Computed values

r²SCAN with spin–orbit coupling run on ZnSnSbP (Cc) (remark: The undoped crystal's own electrons and holes change the coefficient by 10 μV/K or more up to 10¹⁸ per cm³ at 600 K and up to 10¹⁹ at 900 K, and the second set's often at heavier doping and lower temperature too. Those values hang on the gap, and on giving electrons and holes the same relaxation time. r2SCAN usually makes a gap too narrow. HSE06 gives these bands a gap of 0.91 eV) finished: thermopower S at 300 K (undoped, direction of third-highest electrical conductivity) = -735 μV K⁻¹, thermopower S at 600 K (undoped, direction of third-highest electrical conductivity) = -395 μV K⁻¹, thermopower S at 900 K (undoped, direction of third-highest electrical conductivity) = -285 μV K⁻¹